crystal	theory	remark	result
amorphous germanium-antimony-selenium-sulfur (5 at.% Ge, 34 at.% Sb, 56 at.% Se and 5 at.% S)	r²SCAN+rVV10	a learned potential made the glass	harmonic specific heat at 100 K 0.203 J g⁻¹ K⁻¹; harmonic specific heat at 150 K 0.236 J g⁻¹ K⁻¹; harmonic specific heat at 200 K 0.251 J g⁻¹ K⁻¹; harmonic specific heat at 250 K 0.259 J g⁻¹ K⁻¹; harmonic specific heat at 300 K 0.263 J g⁻¹ K⁻¹; harmonic specific heat at 400 K 0.268 J g⁻¹ K⁻¹
amorphous In68Si26Al6 oxide	r²SCAN+rVV10	a learned potential made the glass	harmonic specific heat at 500 K 0.504 J g⁻¹ K⁻¹; harmonic specific heat at 600 K 0.524 J g⁻¹ K⁻¹
amorphous Si:H (43 at.% H, ρ = 1.706 g/cm³)	r²SCAN+rVV10	a learned potential made the glass	harmonic specific heat at 100 K 0.354 J g⁻¹ K⁻¹; harmonic specific heat at 150 K 0.541 J g⁻¹ K⁻¹; harmonic specific heat at 200 K 0.703 J g⁻¹ K⁻¹; harmonic specific heat at 250 K 0.831 J g⁻¹ K⁻¹; harmonic specific heat at 300 K 0.928 J g⁻¹ K⁻¹; harmonic specific heat at 400 K 1.06 J g⁻¹ K⁻¹
amorphous Si81Mg19 oxynitride with 9% N	r²SCAN+rVV10	a learned potential made the glass	harmonic specific heat at 500 K 0.987 J g⁻¹ K⁻¹; harmonic specific heat at 600 K 1.05 J g⁻¹ K⁻¹